When ordered W$_{1.5}$Mo$_{0.5}$Si [Fmm2, orthorhombic] (uniaxial strain ε = +1% along [100]) is calculated with DFT-r2SCAN, the maximum distance from W to its first-shell neighbors is 3.172 Å and the avg. transverse strain ε$_T$ is -0.276 %.